Simulation summary

Sn5Se6 (space group C2/m) / r2SCAN+rVV10 / elastic stiffness constant C46: 12.1 GPa
CoMgRhSi(110) (space group F-43m), 8.2 Å film / PBEsol / electron work function: 4.37 eV
Cu2GeSTe3Zn (space group Cm), Al substituting for Zn, in the growth that favours it most / r2SCAN+rVV10 with HSE06 band edges / formation energy with the Fermi level at midgap: 0.82 eV
AgCl6K4 (space group P4/mnc) / r2SCAN+rVV10 / mean Bader effective charge Q_B of K: 0.85 e / mean Bader effective charge Q_B of Ag: 0.80 e / mean Bader effective charge Q_B of Cl: -0.70 e
CoGe2LaRh (space group I-4m2) / r2SCAN / shear modulus: 56.3 GPa / modulus of elasticity: 145 GPa / Poisson's ratio: 0.28 / calculated density: 8.13 g/cm^3 / bulk modulus B: 112 GPa / universal elastic anisotropy (A_U): 0.26
SrZnF4 (space group Cmc21) / r2SCAN + spin-orbit coupling / spin-orbit-induced spin splitting in the valence band: 0.00 meV / conduction band spin-splitting energy: 0.00 meV
mullite-type AlBO4Pb / PBE0 / stiffness matrix element C33: 141 GPa / stiffness matrix element C44: 87.7 GPa / stiffness matrix element C66: 61.1 GPa
C3H4KN3OS3 (space group P-1) / r2SCAN+rVV10 / energy above the ground-state hull: 79 meV atom⁻¹ / E_coh per atom: 4.39 eV/atom / calculated density: 1.91 g/cm^3